DFT results

PBEsol gives Sn6SiGe3 [Imm2] a volume of the conventional unit cell of 589.2 Å³ and a number of formula units Z of 2. r2SCAN predicts that WTaAl10 [P312] has a cell volume V of 186.0 Å³ and a number of formula units Z of 1.